{"formula": "orthorhombic GaZnON", "sg": "Pca2_1", "case": "point defect Va_Ga", "xc": "HSE06 hybrid DFT", "remark": "further charges may be stable", "(+1/+3) CTL above the VBM [eV]": 1.15, "(+1/+3) CTL below the CBM [eV]": 1.53, "(0/+1) CTL above the VBM [eV]": 1.68, "(0/+1) CTL below the CBM [eV]": 1.00}
{"formula": "α-tungsten monoboride", "sg": "I4_1/amd", "xc": "r2SCAN meta-GGA", "unit cell dimension a [angstrom]": 3.133, "lattice parameter c [angstrom]": 16.90, "ρ [g cm⁻³]": 15.59, "average nearest-neighbour interatomic distance [angstrom]": 2.103, "shortest W–neighbor distance in the first coordination shell [angstrom]": 2.320, "longest W–neighbour distance in the first coordination sphere [angstrom]": 2.484, "experiment": "a = 3.11, c = 16.92 Å (tetragonal), density 16 g/cm³ (tetragonal, X-ray density)"}
{"formula": "orthorhombic V2NbB", "sg": "Cmcm", "xc": "r2SCAN meta-GGA", "DOS at the Fermi level [per eV per atom]": 0.68}
{"formula": "orthorhombic PbCdCu2S2Te2", "sg": "Fmm2", "case": "external pressure of 2 GPa", "xc": "DFT-LDA", "near-Fermi-level density of states (DOS, window half-width ≈ 0.2 eV) [states/eV per atom]": 0.313}
{"formula": "monoclinic cesium sulfamate (CsNH2SO3)", "sg": "P2_1/c", "xc": "r2SCAN meta-GGA", "root-mean-square displacement of Cs along one axis at 298 K [angstrom]": 0.158, "root-mean-square displacement of N along one axis at 298 K [angstrom]": 0.158, "root-mean-square displacement of H along one axis at 298 K [angstrom]": 0.202, "root-mean-square displacement of S along one axis at 298 K [angstrom]": 0.137, "root-mean-square displacement of O along one axis at 298 K [angstrom]": 0.175}
{"formula": "A15 V3Si", "sg": "Pm-3n", "case": "+1.6% uniaxial strain along [111], other dimensions held", "xc": "MACE-MPA-0 (machine-learned potential)", "wavenumber of the lowest-lying optical phonon at the Brillouin zone centre (negative if imaginary) [1/cm]": 104.0}
{"formula": "rhombohedral dizirconium carbide (Zr2C)", "sg": "R-3m", "xc": "r2SCAN meta-GGA", "shear modulus G [GPa]": 65.1, "E [GPa]": 166, "Poisson's ratio": 0.27, "ρ [g cm⁻³]": 6.21, "bulk modulus B [GPa]": 121, "universal elastic anisotropy index": 2.0}
{"formula": "monoclinic Zn4Ag", "sg": "P2_1/m", "xc": "r2SCAN meta-GGA", "formation energy [eV per atom]": 0.0}
{"formula": "Na4MgGe2Se6", "sg": "C2", "xc": "r2SCAN meta-GGA", "r.m.s. amplitude of vibration of sodium parallel to the a axis at 298 K [angstrom]": 0.157, "b-axis RMS displacement of Na at 298 K [angstrom]": 0.162, "298 K rms displacement ⟨u_c²⟩^(1/2) of sodium atoms [angstrom]": 0.158, "r.m.s. amplitude of vibration of magnesium parallel to the a axis at 298 K [angstrom]": 0.123, "b-axis RMS displacement of Mg at 298 K [angstrom]": 0.121, "298 K rms displacement ⟨u_c²⟩^(1/2) of magnesium atoms [angstrom]": 0.135}
{"formula": "tetragonal AlGaAg2Te4", "sg": "I-4", "case": "point defect Va_Te, growth conditions giving the lowest defect formation energy", "xc": "r2SCAN+rVV10 with HSE06 band edges", "defect formation energy at the valence band maximum (q = +2) [eV]": 1.86, "defect formation energy at the valence band maximum (q = +1) [eV]": 2.56, "defect formation energy at the valence band maximum (q = 0) [eV]": 2.44, "defect formation energy at the valence band maximum (q = -1) [eV]": 2.99, "defect formation energy at the valence band maximum (q = -2) [eV]": 4.12, "defect formation energy at the valence band maximum (q = -3) [eV]": 6.04}
{"formula": "Fm-3m Al(111) on R-3 ZnPtF6(01-12)", "xc": "r2SCAN+rVV10", "shortest film–substrate distance [angstrom]": 1.85, "interface dipole Δ [eV]": -2.42}
{"formula": "monoclinic Rh17La7P12", "sg": "C2/m", "xc": "r2SCAN meta-GGA", "La 5d partial density of states at the Fermi level per eV per La atom": 0.41, "La 4f partial density of states at the Fermi level per eV per La atom": 0.075, "Rh 4d partial density of states at the Fermi level per eV per Rh atom": 0.42, "P 3p partial density of states at the Fermi level per eV per P atom": 0.24}
{"formula": "orthorhombic ZnSrBaP2", "sg": "Cmc2_1", "case": "at a temperature of 300 K", "xc": "r2SCAN+rVV10", "median velocity of phonons carrying heat along the worst-conducting direction [km/s]": 2.1, "median τph (heat carriers, lowest-κ direction) [ps]": 10}
{"formula": "monoclinic Al3Cu2La2", "sg": "C2/m", "xc": "r2SCAN meta-GGA", "second-order elastic constant C46 [GPa]": 0.0}
{"formula": "tetragonal Sn3AgPd12", "sg": "P4/mmm", "case": "point defect Ag_Sn (q = 0) (site 1 of 2), 32-atom simulation cell, with respect to the elemental phases", "xc": "DFT (PBEsol)", "E_form [eV]": 2.1}
{"formula": "monoclinic AlPSe3", "sg": "C2/m", "xc": "r2SCAN+rVV10", "principal EFG component Vzz at the Al site [×10²¹ V/m²]": 1.49, "aluminum electric field gradient (EFG) asymmetry parameter": 0.16, "Al NQCC (absolute value) [MHz]": 5.30, "highest-frequency Al NQR line [MHz]": 1.58, "principal EFG component Vzz at the P site [×10²¹ V/m²]": -8.57, "phosphorus electric field gradient (EFG) asymmetry parameter": 0.03}
{"formula": "amorphous La66Si19Zr15 oxide", "xc": "r2SCAN+rVV10", "remark": "a learned potential made the glass", "mass density [g cm⁻³]": 5.55}
{"formula": "YCuHfS4", "sg": "Imma", "case": "(001) surface, ending in Hf2S4 over Cu, from the bulk band edges", "xc": "HSE06 hybrid DFT", "surface ionization potential (IP) [eV]": 5.9}
{"formula": "monoclinic indium niobate (InNbO4)", "sg": "C2/m", "case": "point defect In_i, growth conditions giving the lowest defect formation energy", "xc": "r2SCAN with HSE06 band edges", "remark": "further charges may be stable", "defect formation energy at the valence band maximum (q = +3) [eV]": -7.84, "defect formation energy at the valence band maximum (q = +2) [eV]": -4.71, "defect formation energy at the valence band maximum (q = +1) [eV]": -2.34}
{"formula": "tetragonal Al4InPt3Y2", "sg": "P-4m2", "xc": "r2SCAN meta-GGA", "small-sphere absorption in water over the 400–700 nm range [μm²/μm³]": 24, "small-sphere absorption in water over the 700–1350 nm range [μm²/μm³]": 5.6}
{"formula": "monoclinic NpCoSr2O6", "sg": "P2_1/c", "xc": "r2SCAN+U", "magnetisation μ0M [T]": 0.34}
{"formula": "AlSb (111)B/WS2 (0001) heterojunction", "xc": "r2SCAN+rVV10 with HSE06 band edges", "barrier height for holes going from the film to the substrate [eV]": 1.07, "barrier height for electrons going from the substrate to the film [eV]": 1.12}
{"formula": "tetragonal IrRu4Hf5", "sg": "P4/mmm", "xc": "r2SCAN meta-GGA", "formation energy [eV per atom]": -0.9}
{"formula": "rhombohedral boron subphosphide (B6P)", "sg": "R-3m", "xc": "r2SCAN meta-GGA", "ion-clamped dielectric constant": 7.29, "ionic dielectric constant": 0.27, "refractive index (RI)": 2.70, "refractive index anisotropy (Δn)": 0.005, "normal-incidence reflectivity from ε∞": 0.211, "αel [Å³ per formula unit]": 9.87, "experiment": "refractive index 2.8 (at 589 nm, in the basal plane, 300 K)"}
{"formula": "Pt (111)/Si3N4 (0001) (β-silicon nitride structure) stack", "xc": "r2SCAN+rVV10", "remark": "this method failed its lab check", "interfacial work of separation [J/m2]": 2.44, "adhesion work (no more than twice the surface energy of the metal) [J/m2]": 2.44, "Young contact angle θY [degrees]": 81}
{"formula": "orthorhombic La2SbN", "sg": "Pnma", "xc": "r2SCAN+rVV10", "E above hull [meV/atom]": 53, "cohesive energy of the solid [eV per atom]": 5.57, "ρ [g cm⁻³]": 6.26, "formation enthalpy with spin-orbit coupling [eV per atom]": -1.558}
{"formula": "CaV3Sb4", "sg": "Fmmm", "xc": "r2SCAN meta-GGA", "V/N [Å^3/atom]": 22}
{"formula": "monoclinic Ti2SbSe6", "sg": "C2/m", "xc": "r2SCAN+rVV10", "⟨V_Bader⟩(Ti) [Å³]": 9.7, "⟨V_Bader⟩(Sb) [Å³]": 18.6, "⟨V_Bader⟩(Se) [Å³]": 30.1}
{"formula": "orthorhombic USm2S5", "sg": "Pnma", "xc": "r2SCAN meta-GGA", "B/G": 1.85, "longitudinal wave velocity [km/s]": 4.57, "shear-wave speed cs [km/s]": 2.56, "vm [km/s]": 2.85, "Debye temperature TD [K]": 301, "lower limit of lattice thermal conductivity [W/(m·K)]": 0.68}
{"formula": "trigonal calcium bisulfide (Ca(SH)2)", "sg": "P-3m1", "xc": "HSE06 hybrid DFT", "calculated bandgap [eV]": 4.5}
{"formula": "cubic ZnRhRuGe", "sg": "F-43m", "xc": "r2SCAN meta-GGA", "interband part of Im ε(ω) at a photon energy of 0.5 eV": 20, "interband part of Im ε(ω) at a photon energy of 0.75 eV": 12, "interband part of Im ε(ω) at a photon energy of 1 eV": 11, "interband part of Im ε(ω) at a photon energy of 1.25 eV": 10, "interband part of Im ε(ω) at a photon energy of 1.5 eV": 10, "interband part of Im ε(ω) at a photon energy of 2 eV": 15}
{"formula": "monoclinic NpMnNa2Cl8", "sg": "P2/m", "xc": "r2SCAN+U+rVV10", "magnetic moment on the manganese atom [μ_B]": 4.40, "magnetic moment on the neptunium atom [μ_B]": 2.87}